First-principles data

1. Be3Hg2Se3Te2 in #8, -1% uniaxial strain along [010]: DFT (PBEsol) harmonic mean of the directional hole effective masses 0.342 m_e, strain-induced change in total energy 0.525 meV/atom, σ (uniaxial, tension positive) -0.713 GPa